Computed values

| formula | space group | theory | result |
|---|---|---|---|
| B2 RuAl | Pm-3m | LDA | density of states within about 0.4 eV of the Fermi energy 0.768 states/eV per atom |
| YTiZn2 | P4/mmm, No. 123 | r²SCAN | bulk modulus B0 83 GPa |
| Rb3NaCa2F9 | P-3m1, No. 164 | r²SCAN | ΔEf -3.22 eV per atom |
| V4PdPt5 | P4/mmm, No. 123 | r²SCAN | vanadium 3d density of states at the Fermi energy per eV per vanadium atom 1.05; palladium 4d density of states at the Fermi energy per eV per palladium atom 0.53; platinum 5d density of states at the Fermi energy per eV per platinum atom 0.28 |
| Li6ZnO4 | P42/nmc, No. 137 | r²SCAN | ΔEf -1.94 eV per atom |
| Fe7Ti5O18 | P1, No. 1 | r²SCAN+U | Pugh's ductility index (B/G) 2.67; longitudinal sound velocity 7.67 km/s; vt 3.83 km/s; vm 4.30 km/s; Debye characteristic temperature 584 K; theoretical minimum κL 1.8 W/(m·K) |
| CoRh9Pt2 | P4/mmm | r²SCAN | μ0M 0.29 T; spin polarisation at the Fermi level -6 % |
| Fe3Rh2Pt3 | Immm, No. 71 | r²SCAN | Rh magnetic moment 0.69 μB |